First-principles data

Compound & Space group & System & Theory & Remark & Result \\
\hline
CsTmS$_2$ (cesium thulium sulfide) & R-3m & Cs$_\text{Tm}$ center & r2SCAN+rVV10 with HSE06 band edges & further charges may be stable & ZPL of the conduction-band-to-defect transition (initial charge state -1) 1.79 eV; relaxation energy for electron capture in charge state -1 0.52 eV; mean phonon energy of the q → q − 1 electron-capture transition with q = -1 20 meV; lower limit on the Huang–Rhys factor for electron capture by a center of charge -1 26.6; classical energy barrier to non-radiative electron capture by the defect in charge state -1 0.77 eV; emission maximum assuming radiative electron capture by a center of charge -1 1.27 eV \\
LiAg$_2$PS$_4$ & I-42m & As$_\text{S}$ center & r2SCAN with HSE06 band edges & - & E$_{ZPL}$ (hole capture, initial charge -1) 1.50 eV; lattice relaxation energy for hole capture by the -1 charge state 0.30 eV; average vibrational quantum for hole capture by a center of charge -1 39 meV; peak photon energy emitted if hole capture by the -1 charge state is radiative 1.20 eV; PL band width W(300 K) for hole capture by the -1 state 0.32 eV \\
ordered Sc$_{0.125}$Ga$_{0.875}$N & Cm & C$_\text{N}$ center, Wyck. 2a, frac. coords. 0.69 0 0.0 & DFT-HSE06 & further charges may be stable & ZPL of the conduction-band-to-defect transition (initial charge state 0) 2.38 eV; relaxation energy for electron capture in charge state 0 0.57 eV; mean phonon energy of the q → q − 1 electron-capture transition with q = 0 60 meV; lower limit on the Huang–Rhys factor for electron capture by a center of charge 0 9.5; classical energy barrier to non-radiative electron capture by the defect in charge state 0 1.43 eV; emission maximum assuming radiative electron capture by a center of charge 0 1.81 eV \\
BaTe$_4$O$_9$ & C2/c & Cl$_\text{O}$ center, 8f site at (0.11, 0.26, 0.43) & r2SCAN with HSE06 band edges & - & E$_{ZPL}$ (hole capture, initial charge -1) 2.23 eV; lattice relaxation energy for hole capture by the -1 charge state 1.00 eV; average vibrational quantum for hole capture by a center of charge -1 44 meV; classical barrier for nonradiative hole capture in charge state -1 0.38 eV; peak photon energy emitted if hole capture by the -1 charge state is radiative 1.23 eV; PL band width W(300 K) for hole capture by the -1 state 0.59 eV \\
MgMoTeO$_6$ & P2$_1$2$_1$2 & N$_\text{O}$ center, direct coordinates 0.23 0.17 0.21, Wyckoff symbol 4c & r2SCAN+rVV10 with HSE06 band edges & further charges may be stable & ZPL of the conduction-band-to-defect transition (initial charge state 0) 2.80 eV; relaxation energy for electron capture in charge state 0 0.82 eV; mean phonon energy of the q → q − 1 electron-capture transition with q = 0 65 meV; lower limit on the Huang–Rhys factor for electron capture by a center of charge 0 12.6; classical energy barrier to non-radiative electron capture by the defect in charge state 0 1.19 eV; emission maximum assuming radiative electron capture by a center of charge 0 1.98 eV \\
AgCu2TaSe4 & P-42m & Sr on Ag's site & r2SCAN+rVV10 with HSE06 band edges & - & E$_{ZPL}$ (hole capture, initial charge 0) 1.82 eV; lattice relaxation energy for hole capture by the 0 charge state 0.12 eV; average vibrational quantum for hole capture by a center of charge 0 23 meV; lower-bound estimate of the Huang–Rhys parameter S for hole trapping in charge state 0 5.2; classical barrier for nonradiative hole capture in charge state 0 6.06 eV; peak photon energy emitted if hole capture by the 0 charge state is radiative 1.70 eV \\
ordered GaSe$_{0.75}$S$_{0.25}$ & P6$_3$mc & V$_\text{Se}$ center, Wyck. 2a, frac. coords. 0 0 0.36 & r2SCAN+rVV10 with HSE06 band edges & - & E$_{ZPL}$ (hole capture, initial charge -1) 1.25 eV; lattice relaxation energy for hole capture by the -1 charge state 0.40 eV; average vibrational quantum for hole capture by a center of charge -1 19 meV; lower-bound estimate of the Huang–Rhys parameter S for hole trapping in charge state -1 20.6; classical barrier for nonradiative hole capture in charge state -1 0.46 eV; peak photon energy emitted if hole capture by the -1 charge state is radiative 0.85 eV \\
Ga$_5$As$_3$Se$_3$ & Pmm2 & V$_\text{As}$ center, on the 2g position, fractional coordinates 0, 0.17, 0.76 & r2SCAN+rVV10 with HSE06 band edges & further charges may be stable & ZPL of the conduction-band-to-defect transition (initial charge state +1) 0.96 eV; relaxation energy for electron capture in charge state +1 0.48 eV; mean phonon energy of the q → q − 1 electron-capture transition with q = +1 15 meV; lower limit on the Huang–Rhys factor for electron capture by a center of charge +1 31.0; classical energy barrier to non-radiative electron capture by the defect in charge state +1 0.12 eV; emission maximum assuming radiative electron capture by a center of charge +1 0.48 eV \\
CuInSiS$_4$ & I-4 & V$_\text{In}$ center & r2SCAN with HSE06 band edges & further charges may be stable & ZPL of the conduction-band-to-defect transition (initial charge state -2) 1.17 eV; relaxation energy for electron capture in charge state -2 0.21 eV; mean phonon energy of the q → q − 1 electron-capture transition with q = -2 52 meV; lower limit on the Huang–Rhys factor for electron capture by a center of charge -2 4.1; classical energy barrier to non-radiative electron capture by the defect in charge state -2 1.08 eV; emission maximum assuming radiative electron capture by a center of charge -2 0.96 eV \\
CaAu$_2$O$_4$ (calcium gold oxide) & I4$_1$/a & H$_\text{i}$ center & r2SCAN with HSE06 band edges & - & E$_{ZPL}$ (hole capture, initial charge 0) 2.31 eV; lattice relaxation energy for hole capture by the 0 charge state 0.89 eV; peak photon energy emitted if hole capture by the 0 charge state is radiative 1.42 eV; PL band width W(300 K) for hole capture by the 0 state 0.54 eV \\
SiSe$_2$ & I-42d & Se$_\text{i}$ center & r2SCAN+rVV10 with HSE06 band edges & further charges may be stable & ZPL of the conduction-band-to-defect transition (initial charge state +1) 2.88 eV; relaxation energy for electron capture in charge state +1 0.29 eV; mean phonon energy of the q → q − 1 electron-capture transition with q = +1 29 meV; lower limit on the Huang–Rhys factor for electron capture by a center of charge +1 10.1; classical energy barrier to non-radiative electron capture by the defect in charge state +1 5.74 eV; emission maximum assuming radiative electron capture by a center of charge +1 2.59 eV \\
Ag2BeSiSe4 & I-4 & Ni on Be's site & r2SCAN with HSE06 band edges & - & E$_{ZPL}$ (hole capture, initial charge -1) 1.68 eV; lattice relaxation energy for hole capture by the -1 charge state 0.17 eV; average vibrational quantum for hole capture by a center of charge -1 30 meV; lower-bound estimate of the Huang–Rhys parameter S for hole trapping in charge state -1 5.5; classical barrier for nonradiative hole capture in charge state -1 3.41 eV; peak photon energy emitted if hole capture by the -1 charge state is radiative 1.51 eV \\
hexagonal ZnS & - & P$_\text{S}$ center & r2SCAN with HSE06 band edges & - & ZPL of the conduction-band-to-defect transition (initial charge state 0) 2.48 eV; relaxation energy for electron capture in charge state 0 0.25 eV; mean phonon energy of the q → q − 1 electron-capture transition with q = 0 33 meV; lower limit on the Huang–Rhys factor for electron capture by a center of charge 0 7.5; classical energy barrier to non-radiative electron capture by the defect in charge state 0 5.01 eV; emission maximum assuming radiative electron capture by a center of charge 0 2.24 eV \\
Rb$_2$NaAl$_6$F$_{21}$ (rubidium sodium aluminum fluoride) & C2 & F$_\text{i}$ center & r2SCAN with HSE06 band edges & By its imaginary polar vibration the perfect crystal would distort at 0 K, and these numbers are for the undistorted form & ZPL of the conduction-band-to-defect transition (initial charge state 0) 5.07 eV; relaxation energy for electron capture in charge state 0 2.05 eV; emission maximum assuming radiative electron capture by a center of charge 0 3.02 eV; spectral width of the emission at T = 300 K (e⁻ capture, initial q = 0) 0.91 eV \\
BaTa$_2$O$_6$ (barium tantalum oxide) & P-31m & N$_\text{O}$ center & r2SCAN with HSE06 band edges & further charges may be stable & ZPL of the conduction-band-to-defect transition (initial charge state 0) 4.16 eV; relaxation energy for electron capture in charge state 0 1.68 eV; mean phonon energy of the q → q − 1 electron-capture transition with q = 0 49 meV; lower limit on the Huang–Rhys factor for electron capture by a center of charge 0 34.0; classical energy barrier to non-radiative electron capture by the defect in charge state 0 0.92 eV; emission maximum assuming radiative electron capture by a center of charge 0 2.49 eV \\
Ca$_2$TiSnSi$_2$O$_{10}$ & P-1 & V$_\text{O}$ center, 2i Wyckoff site with reduced coordinates (0.27, 0.39, 0.6) & r2SCAN with HSE06 band edges & further charges may be stable & E$_{ZPL}$ (hole capture, initial charge 0) 3.24 eV; lattice relaxation energy for hole capture by the 0 charge state 1.77 eV; average vibrational quantum for hole capture by a center of charge 0 45 meV; classical barrier for nonradiative hole capture in charge state 0 0.31 eV; peak photon energy emitted if hole capture by the 0 charge state is radiative 1.47 eV; PL band width W(300 K) for hole capture by the 0 state 0.79 eV \\
Ca3WO6 & P21/c & interstitial Ca & DD-RSH-CAM & further charges may be stable & E$_{ZPL}$ (hole capture, initial charge +1) 4.67 eV; lattice relaxation energy for hole capture by the +1 charge state 1.15 eV; average vibrational quantum for hole capture by a center of charge +1 81 meV; lower-bound estimate of the Huang–Rhys parameter S for hole trapping in charge state +1 14.2; classical barrier for nonradiative hole capture in charge state +1 2.70 eV; peak photon energy emitted if hole capture by the +1 charge state is radiative 3.52 eV \\
beta-SrCN$_2$ & R-3m & Sr$_\text{i}$ center & r2SCAN with HSE06 band edges & further charges may be stable & ZPL of the conduction-band-to-defect transition (initial charge state +2) 2.23 eV; relaxation energy for electron capture in charge state +2 1.48 eV; mean phonon energy of the q → q − 1 electron-capture transition with q = +2 25 meV; classical energy barrier to non-radiative electron capture by the defect in charge state +2 0.09 eV; emission maximum assuming radiative electron capture by a center of charge +2 0.75 eV; spectral width of the emission at T = 300 K (e⁻ capture, initial q = +2) 0.68 eV \\
Mg$_2$HgTe$_3$ (magnesium mercury telluride) & Cc & Te$_\text{Hg}$ center & r2SCAN+rVV10 with HSE06 band edges & - & ZPL of the conduction-band-to-defect transition (initial charge state +1) 1.45 eV; relaxation energy for electron capture in charge state +1 0.52 eV; mean phonon energy of the q → q − 1 electron-capture transition with q = +1 17 meV; classical energy barrier to non-radiative electron capture by the defect in charge state +1 0.42 eV; emission maximum assuming radiative electron capture by a center of charge +1 0.93 eV; spectral width of the emission at T = 300 K (e⁻ capture, initial q = +1) 0.39 eV \\
Hf$_3$SnO$_8$ (hafnium tin oxide) & P2 & V$_\text{Sn}$ center & r2SCAN with HSE06 band edges & - & ZPL of the conduction-band-to-defect transition (initial charge state -3) 3.47 eV; relaxation energy for electron capture in charge state -3 1.22 eV; mean phonon energy of the q → q − 1 electron-capture transition with q = -3 51 meV; lower limit on the Huang–Rhys factor for electron capture by a center of charge -3 24.0; classical energy barrier to non-radiative electron capture by the defect in charge state -3 1.04 eV; emission maximum assuming radiative electron capture by a center of charge -3 2.25 eV \\
wurtzite-stannite Cu$_2$MgSiSe$_4$ & - & Al$_\text{Mg}$ center & DD-RSH-CAM & - & E$_{ZPL}$ (hole capture, initial charge 0) 2.39 eV; lattice relaxation energy for hole capture by the 0 charge state 0.32 eV; average vibrational quantum for hole capture by a center of charge 0 32 meV; lower-bound estimate of the Huang–Rhys parameter S for hole trapping in charge state 0 10.2; classical barrier for nonradiative hole capture in charge state 0 3.34 eV; peak photon energy emitted if hole capture by the 0 charge state is radiative 2.07 eV \\
La$_2$Ti$_2$O$_7$ (lanthanum titanium oxide) & P2$_1$ & Ti$_\text{i}$ center & DD-RSH-CAM & - & E$_{ZPL}$ (hole capture, initial charge +3) 3.92 eV; lattice relaxation energy for hole capture by the +3 charge state 1.35 eV; average vibrational quantum for hole capture by a center of charge +3 79 meV; lower-bound estimate of the Huang–Rhys parameter S for hole trapping in charge state +3 17.0; classical barrier for nonradiative hole capture in charge state +3 1.22 eV; peak photon energy emitted if hole capture by the +3 charge state is radiative 2.57 eV \\
Tb$_3$WO$_6$(BO$_3$) & P6$_3$ & V$_\text{B}$ center & r2SCAN with HSE06 band edges & further charges may be stable & E$_{ZPL}$ (hole capture, initial charge 0) 2.61 eV \\
Bi3TaO7 & P-1 & W on Ta's site, site 1b at 0 0 0.5 & r2SCAN with HSE06 band edges & further charges may be stable & E$_{ZPL}$ (hole capture, initial charge 0) 2.76 eV; lattice relaxation energy for hole capture by the 0 charge state 0.81 eV; average vibrational quantum for hole capture by a center of charge 0 73 meV; lower-bound estimate of the Huang–Rhys parameter S for hole trapping in charge state 0 11.1; peak photon energy emitted if hole capture by the 0 charge state is radiative 1.95 eV \\